IrMnRh2 (No. 123) was studied in r2SCAN, where its density of states at the Fermi energy equals 0.95 per eV per atom. Ag5Br4F2 (No. 12) was studied in r2SCAN+rVV10, where its density of states at the Fermi energy equals 0.46 per eV per atom. Cu8Sr3Zn3 (No. 71) was studied in r2SCAN, where its density of states at the Fermi energy equals 0.39 per eV per atom. RuRhAl2 (P4/mmm) was studied in r2SCAN, where its density of states at the Fermi energy equals 0.29 per eV per atom. La2Ni3PdGe4 (P-4m2) was studied in r2SCAN, where its density of states at the Fermi energy equals 0.60 per eV per atom. SrCaMgAl (F-43m) was studied in r2SCAN, where its density of states at the Fermi energy equals 0.56 per eV per atom. Within r2SCAN, Ti5Se4 (I4/m) is found to have a density of states at the Fermi energy of 0.48 per eV per atom. Al2Mg2Sr (No. 139) was studied in r2SCAN, where its density of states at the Fermi energy equals 0.51 per eV per atom.